First-principles data

When tetragonal ordered CaNiGe0.5Si0.5 [P4mm] is calculated with DFT (r2SCAN), the mean interband ε2 from 800 to 2500 nm is 17.
We ran DFT (r2SCAN) on orthorhombic TiTaMo4 [Cmmm] and found that its mean interband ε2 from 800 to 2500 nm is 40.